Formula & Symmetry & Method & Result \\
\hline
Al1 Cu1 Te2 & Pmn2_1, orthorhombic & DFT (r2SCAN) & cell volume V (8 atoms) 220.5 Å³ \\
Rh1 Ru2 & C2/c, monoclinic & DFT (PBE) & cell volume V 166.0 Å³; number of formula units Z 4; volume per atom 13.83 Å³ \\
Ba2Al & P-62m & MACE-MPA-0 (machine-learned potential) & cell volume V (9 atoms) 387.9 Å³ \\
Nb3 Pd2 Zr5 & Amm2, orthorhombic & PET-MAD-S 1.6 (machine-learned potential) & cell volume V 396.5 Å³; number of atoms in the cell 20 \\
Ge3 N8 Si3 & P-6, hexagonal & DFT (PBEsol) & cell volume V 159.2 Å³; number of formula units Z 1 \\
pyrite-type HAlO2 & - & SCAN & cell volume V 106.7 Å³; number of formula units Z 4 \\
Hg1 Se1 & Pnma, orthorhombic & PET-OMat-S+D3(BJ) (machine-learned potential) & cell volume V 211.4 Å³; number of atoms in the cell 8; volume per atom 26.43 Å³ \\
Co2 Dy1 Ge2 & I4/mmm, tetragonal & PET-OMat-S (machine-learned potential) & cell volume V (10 atoms) 158.4 Å³ \\
Pt1 S3 Se3 Sn2 & P3m1, trigonal & MACE-MPA-0+D3(BJ) (machine-learned potential) & cell volume V 203.9 Å³; number of atoms in the cell 9 \\
Ge1 Ni2 Si3 W2 & P4mm, tetragonal & DFT (PBEsol) & cell volume V 103.2 Å³; number of atoms in the cell 8 \\
Se1 Te1 Zn2 & R-3m, rhombohedral & DFT-LDA & cell volume V (hexagonal axes) 482.2 Å³; number of formula units Z 6; volume per atom 20.09 Å³ \\
Ba1 Ca1 Ge6 Ir2 & Amm2, orthorhombic & DFT (PBEsol) & cell volume V 399.9 Å³; number of formula units Z 2; volume per atom 19.99 Å³ \\